DFT results

Calculations on GdCrSO6 (P-31c) with r2SCAN+U yield an energy above hull of 315 meV/atom and a density of 5.68 g/cm³.
With r2SCAN, we obtain for PbBiO2I (Cmcm) an electron mass (along c) of 0.23 m_e, an electron mass (along a) of 0.31 m_e and an electron mass (along b) of 0.76 m_e.
With r2SCAN, we obtain for orthorhombic Ac3TaO7 (Cmcm) a hole mass (along b) of 1.1 m_e, a hole mass (along a) of 3.8 m_e and a hole mass (along c) of 8.6 m_e.
With r2SCAN, we obtain for orthorhombic Sc2IrCuGa4 (Amm2) a states at Fermi level with spin-orbit coupling of 0.35 per eV per atom.
Calculations on orthorhombic CsGdMnO3 (Cmcm) with r2SCAN+U yield an energy above hull of 54 meV/atom and a density of 5.60 g/cm³.
With r2SCAN, we obtain for rhombohedral Fr3YbF6 (R-3m) a magnetisation of 0.045 T.
Calculations on a dilute As impurity in orthorhombic copper germanium selenide with r2SCAN (remark: it replaces Se) yield a heat of solution at saturation of 0.03 eV and a change of volume of -3.3 Å³ per solute atom.
Calculations on tetragonal Ba5GaSi2 (I4/mcm) with r2SCAN yield a states at the Fermi level per eV per atom of its element (Ba 5d) of 0.34, a states at the Fermi level per eV per atom of its element (Ga 4s) of 0.008, a states at the Fermi level per eV per atom of its element (Ga 4p) of 1.02 and a states at the Fermi level per eV per atom of its element (Si 3p) of 0.39.
With PET-OMAD-S (machine-learned potential), we obtain for monoclinic Cu2ZrS3 (Cc) a lowest optical phonon at the zone centre (negative if imaginary) of 28.08 cm⁻¹.
With HISS, we obtain for the (100) surface of AuSn (Pnma) (4.3 Å film) a density of states within about 0.2 eV of the Fermi level of 0.385 states/eV per atom.
Calculations on a (11-20)-oriented hexagonal La3AgSiS7 surface (P63) (top layer a half-occupied layer of Ag2Si2S2, then S) with r2SCAN yield a surface energy of 0.83 J/m2.
With r2SCAN+rVV10, we obtain for tetragonal KPrTe4 (P4/nbm) a shear modulus of 18.6 GPa, a Young's modulus of 46.1 GPa, a Poisson ratio of 0.24, a density of 5.46 g/cm³, a hydrostatic bulk modulus of 26.9 GPa and a universal anisotropy index of 1.2.
Calculations on trigonal Mg3STe2 (P-3m1) (+2% biaxial strain in (10-10), no Poisson relaxation) with r2SCAN yield a lowest optical phonon at the zone centre (negative if imaginary) of 45.61 cm⁻¹.
Calculations on Pd(111) bonded to MgCO3(10−14) (calcite structure) with r2SCAN+rVV10 with HSE06 band edges yield an electron barrier of 3.22 eV.
Calculations on La3Y2LuO9 (P3m1) (-0.75% biaxial strain in the (10-10) plane) with r2SCAN (remark: doubtful) yield a hole mass (harmonic mean over directions) of 4.390 m_e.
With r2SCAN+U+rVV10, we obtain for the (110) surface of KMo2O2Cl7 (C2/c) (ending in O (out of OCl) over Cl (out of OCl) and Mo) a moment within spheres of topmost atoms (Mo) of 0.40 μB.
Calculations on orthorhombic Ca4Ta2O9 (Pbcn) with HSE06 yield a calculated band gap of 6.27 eV.
With r2SCAN+rVV10, we obtain for orthorhombic CsLuZnS3 (Cmcm) an electron effective mass of 0.58 m_e.
With r2SCAN with HSE06 band edges, we obtain for an oxygen vacancy defect in monoclinic SrGa2O4 (strontium gallate) (P21) (position 2a, x/a = 0.43, y/b = 0.17, z/c = 0.26) (remark: further charges may be stable) a zero phonon line (hole capture at charge +1) of 2.70 eV and a relaxation energy (hole capture at charge +1) of 2.23 eV.
Calculations on Si2TeSe3 (Cm) with r2SCAN+rVV10 yield a mean on site force constant (Si) of 237 N/m, a mean on site force constant (Te) of 124 N/m and a mean on site force constant (Se) of 141 N/m.
With r2SCAN+U+rVV10, we obtain for rhombohedral K2LiMoCl6 (R-3m) a distance to the next valence band of its spin of 0.05 eV.
Calculations on tetragonal Lu2Zr2Ag (I4/mmm) (lattice fixed to that of Sc2Zr2Ag) with r2SCAN yield a lowest optical phonon at the zone centre (negative if imaginary) of 62.85 cm⁻¹.
Calculations on monoclinic CdZn2SSe2 (Cm) (+3% strain applied along the [100] axis) with r2SCAN (remark: without LO-TO splitting) yield a highest zone-center phonon of 286 cm-1.
With HSE06, we obtain for a chlorine atom occupying an oxygen lattice site in O3-NaRhO2 (R-3m) a transition level above valence band (+1/0) of 2.07 eV and a transition level below conduction band (+1/0) of 1.15 eV.